crystal; space group; functional; result
tetragonal CoPtGa2; P4/mmm, #123; DFT-r2SCAN; "Co 3d projected DOS at the Fermi level (states/eV per Co atom) 0.40; Pt 5d projected DOS at the Fermi level (states/eV per Pt atom) 0.32; Ga 4s projected DOS at the Fermi level (states/eV per Ga atom) 0.081; Ga 4p projected DOS at the Fermi level (states/eV per Ga atom) 0.16"
monoclinic La3Pd2Au4; C2/m, #12; DFT-r2SCAN; "La 5d projected DOS at the Fermi level (states/eV per La atom) 1.03; La 4f projected DOS at the Fermi level (states/eV per La atom) 0.11; Pd 4d projected DOS at the Fermi level (states/eV per Pd atom) 0.15; Au 5d projected DOS at the Fermi level (states/eV per Au atom) 0.057"
orthorhombic SrAg; Pnma, #62; DFT-r2SCAN; "Sr 4d projected DOS at the Fermi level (states/eV per Sr atom) 0.60; Ag 4d projected DOS at the Fermi level (states/eV per Ag atom) 0.024"
orthorhombic Sc2Zn3Ge; Fmmm, #69; DFT-r2SCAN; "Sc 3d projected DOS at the Fermi level (states/eV per Sc atom) 1.00; Zn 3d projected DOS at the Fermi level (states/eV per Zn atom) 0.013; Ge 4s projected DOS at the Fermi level (states/eV per Ge atom) 0.006; Ge 4p projected DOS at the Fermi level (states/eV per Ge atom) 0.11"
KAg2Sb2; C2/m; r²SCAN+rVV10; "Ag 4d projected DOS at the Fermi level (states/eV per Ag atom) 0.079; Sb 5s projected DOS at the Fermi level (states/eV per Sb atom) 0.019; Sb 5p projected DOS at the Fermi level (states/eV per Sb atom) 0.54"
orthorhombic dichromium carbide; Pnma, #62; DFT-r2SCAN; "Cr 3d projected DOS at the Fermi level (states/eV per Cr atom) 0.95; C 2p projected DOS at the Fermi level (states/eV per C atom) 0.11"
orthorhombic Sc4CoCu2; Cmmm, #65; DFT-r2SCAN; "Sc 3d projected DOS at the Fermi level (states/eV per Sc atom) 0.50; Co 3d projected DOS at the Fermi level (states/eV per Co atom) 0.17; Cu 3d projected DOS at the Fermi level (states/eV per Cu atom) 0.076"
orthorhombic Mg2CuSi; Amm2, #38; DFT-r2SCAN; "Cu 3d projected DOS at the Fermi level (states/eV per Cu atom) 0.065; Si 3p projected DOS at the Fermi level (states/eV per Si atom) 0.51"
orthorhombic La2IrAuZn4; Amm2, #38; DFT-r2SCAN; "La 5d projected DOS at the Fermi level (states/eV per La atom) 0.82; La 4f projected DOS at the Fermi level (states/eV per La atom) 0.12; Ir 5d projected DOS at the Fermi level (states/eV per Ir atom) 0.40; Au 5d projected DOS at the Fermi level (states/eV per Au atom) 0.055; Zn 3d projected DOS at the Fermi level (states/eV per Zn atom) 0.010"
NiScInTe3; Cmcm; r²SCAN+rVV10; "Ni 3d projected DOS at the Fermi level (states/eV per Ni atom) 0.98; Sc 3d projected DOS at the Fermi level (states/eV per Sc atom) 0.33; In 5s projected DOS at the Fermi level (states/eV per In atom) 0.19; In 5p projected DOS at the Fermi level (states/eV per In atom) 0.055; Te 5s projected DOS at the Fermi level (states/eV per Te atom) 0.009; Te 5p projected DOS at the Fermi level (states/eV per Te atom) 0.35"
orthorhombic CaZn2In; Pmma, #51; DFT-r2SCAN; "Ca 3d projected DOS at the Fermi level (states/eV per Ca atom) 0.40; Zn 3d projected DOS at the Fermi level (states/eV per Zn atom) 0.008; In 5s projected DOS at the Fermi level (states/eV per In atom) 0.076; In 5p projected DOS at the Fermi level (states/eV per In atom) 0.45"
cubic ZrIrPdIn; F-43m, #216; DFT-r2SCAN; "Zr 4d projected DOS at the Fermi level (states/eV per Zr atom) 0.62; Ir 5d projected DOS at the Fermi level (states/eV per Ir atom) 0.60; Pd 4d projected DOS at the Fermi level (states/eV per Pd atom) 0.35; In 5s projected DOS at the Fermi level (states/eV per In atom) 0.044; In 5p projected DOS at the Fermi level (states/eV per In atom) 0.44"